Calculated properties

[r2SCAN+rVV10] strontium europium lead oxide (Sr2EuPbO) (P4/mmm, #123): total magnetic moment per atom = 0.00 Bohr magnetons per atom